compound, space group, method, DOS at EF [per eV per atom]
Ba2IrN, P4/mmm, r2SCAN+rVV10, 0.75
tetragonal InTiZrSc, "P4/nmm, No. 129", r2SCAN, 0.85
monoclinic Cu3Se2Cl, "Cc, No. 9", r2SCAN, 0.64
orthorhombic AlErGe, "Cmcm, No. 63", r2SCAN, 0.25
hexagonal RhSc6As2, "P-62m, No. 189", r2SCAN, 0.50
tetragonal Cu2Pd9Zr, "P4/mmm, No. 123", r2SCAN, 0.82
monoclinic SnAu4Ag, "C2/m, No. 12", r2SCAN, 0.30
orthorhombic Ir2Mg3P2, "Cmcm, No. 63", r2SCAN, 0.26